Computed values

formula, space group, system, method, remark, result, experimental value
SrCoPH, P4/nmm, -, r²SCAN, -, net spin moment 0.14 μB per atom, -
Ir7Sb, Fm-3m, -, GFN1-xTB (tight binding), without LO-TO splitting, highest-frequency Γ mode without LO–TO splitting 221 cm^-1, -
Sr6PtBi2, P-62m, -, r2SCAN+rVV10, -, DOS at the Fermi level (SOC included) 0.29 per eV per atom, -
P, P2/m, +1% uniaxial strain along [010], r2SCAN+D3(BJ), -, lowest optical phonon frequency at Γ (imaginary shown as negative) 158.3 cm^-1, -
Bi12In19IrO48, P1, -, r2SCANh, -, mean atomic volume 14.6 Å3/atom, -
W5Mo7, C2/m, -, r²SCAN, -, theoretical band gap 0.00 eV, -
ZrNi4Sn, F-43m, "(100) surface, terminated by half a layer of Zr, with 2 Ni beneath", r²SCAN, -, displacement of surface zirconium atoms away from the middle of the slab -0.47 angstrom, -
Cd2(C4O4)(OH)2, Pbca, -, r2SCAN+rVV10, -, single-crystal elastic constant C44 25.9 GPa; single-crystal elastic constant C55 22.1 GPa; single-crystal elastic constant C66 35.2 GPa, -
amorphous Ge28Sn8Te64, -, -, r2SCAN+rVV10, a learned potential made the glass, harmonic specific heat at 100 K 0.181 J/(g K); harmonic specific heat at 150 K 0.202 J/(g K); harmonic specific heat at 200 K 0.211 J/(g K); harmonic specific heat at 250 K 0.215 J/(g K); harmonic specific heat at 300 K 0.218 J/(g K); harmonic specific heat at 400 K 0.220 J/(g K), -
hexagonal SrNiO3, -, +1.6% biaxial strain in the (11-20) plane, r²SCAN, -, "strain-induced change in total energy 4.627 meV atom⁻¹; average in-plane normal stress (+ tensile, − compressive) 3.803 GPa", -
SrVO3, P21/m, "(001) surface, O-terminated, with Sr beneath", r2SCAN+U, -, sphere-integrated magnetisation of the outermost vanadium atoms 0.74 μ_B, -
Mn2V2O7, P21/c, -, r2SCAN+U, -, E above hull 6 meV atom⁻¹; ρ_calc 3.85 g/cm³, "Mn2V2O7 (thortveitite type, C2/m): density 3.8 g/cm³ (X-ray)"
CsCuZrS3, Cmcm, -, GGA-PBEsol, -, formation energy from the elements -1.34 eV per atom, -
PdPt8, I4/mmm, -, r²SCAN, -, d ln μ/d ln V of the magnetic moment μ 11.5; bulk modulus 251 GPa, -
Cu10GaAl6, P-31m, -, r²SCAN, -, Vzz(Ga) 1.20 ×10²¹ V/m²; asymmetry parameter of the electric field gradient at Ga 0.00; unsigned quadrupole coupling constant (QCC) of Ga 4.95 MHz; frequency of the uppermost Ga NQR line 2.48 MHz; Vzz(Al) 1.61 ×10²¹ V/m²; asymmetry parameter of the electric field gradient at Al 0.43, -
SiO2, C2/m, -, HSE, -, theoretical band gap 8.46 eV, "SiO2 (quartz, P3121): band gap 9.0 eV (approximate)"
Sn0.25Mo0.75O2, P42/mnm, substitutionally disordered alloy, r2SCAN+U, -, avg. NN spacing (Mo–O) 2.04 angstrom; avg. NN spacing (Sn–O) 2.06 angstrom, -
ZnTiNb2O8, P2, -, r²SCAN, -, E above hull 23 meV atom⁻¹; energy of cohesion 6.28 eV per atom; ρ_calc 5.35 g/cm³, -
K2GaNpCl6, R3, -, HSE, -, theoretical band gap 3.65 eV, -
Sc3PbB, Pm-3m, valence-band holes, r2SCAN+SOC, "The undoped crystal's own electrons and holes change the coefficient by 10 μV/K or more up to 10²¹ per cm³ at 300 K, up to 10²¹ at 600 K and up to 10²¹ at 900 K, and the second set's often at heavier doping and lower temperature too. Those values hang on the overlap, and on giving electrons and holes the same relaxation time. r2SCAN can close a real gap. HSE06 gives these bands no gap", maximum PF/τ at 300 K 7.0 ×10¹⁰ W/(m K² s); maximum PF/τ at 600 K 19 ×10¹⁰ W/(m K² s); maximum PF/τ at 900 K 25 ×10¹⁰ W/(m K² s), -
Pb2(BO3)F, P63/m, -, r²SCAN, -, valence-band separation Ev1 − Ev2 0.00 eV, -
Pd4Pt, R-3m, -, r²SCAN, -, electronic DOS at the Fermi energy 1.50 per eV per atom, -
BaSrZnO3, Cmcm, -, r²SCAN, elastically unstable, ρ_calc 5.26 g/cm³, -
CaMg2Au2, I4/mmm, -, r²SCAN, -, PDOS(EF) of calcium 3d orbitals per eV per atom of Ca 0.48; PDOS(EF) of gold 5d orbitals per eV per atom of Au 0.044, -
Ba4Si3Br2, P21/c, -, r2SCAN+rVV10, -, E above hull 0.0 meV atom⁻¹; energy of cohesion 4.17 eV per atom; ρ_calc 4.60 g/cm³, -
BaCo2V2O8, I41/acd, at 600 K, r2SCAN+U, -, "lattice contribution to the thermal conductivity parallel to a 1.4 W/m-K; κL,b 1.4 W/m-K; phonon thermal conductivity parallel to c 2.2 W/m-K", -
MgNb2C, P63/mmc, -, r²SCAN, -, ε2 at 3 eV excluding the intraband (Drude) term 11; ε2 at 5 eV excluding the intraband (Drude) term 9.3, -
MgPt7, Fm-3m, -, r²SCAN, -, ε2 at 3 eV excluding the intraband (Drude) term 9.0; ε2 at 5 eV excluding the intraband (Drude) term 4.6, -
NaCaLaBr6, P3, on the lattice of NaSrLaBr6, r²SCAN, -, theoretical band gap 3.52 eV, -
VAs2, C2/m, -, r²SCAN, -, GH 100.9 GPa; E_VRH 240.2 GPa; Poisson's ratio from the Hill-averaged bulk and shear moduli 0.191; polycrystalline longitudinal sound velocity 6.169 km s⁻¹; shear sound speed (polycrystalline) 3.813 km s⁻¹; Debye characteristic temperature from elastic data 496.6 K, -
ordered Sc0.5Ga0.5N, R-3m, -2% uniaxial strain along [0001], GGA-PBEsol, -, "lowest optical phonon frequency at Γ (imaginary shown as negative) 145.9 cm^-1; direction-averaged lattice contribution to the thermal conductivity at 300 K 12.69 W/m-K; in-plane (⊥ c) lattice thermal conductivity at 300 K 13.44 W/m-K; lattice contribution to the c-axis thermal conductivity at 300 K 11.18 W/m-K; isotopically pure lattice thermal conductivity κ_pure at 300 K, averaged over x, y and z 12.78 W/m-K", -
Li2Si3O7, Cmc21, (100) surface, r²SCAN, -, valence band maximum below the vacuum level 6.59 eV, -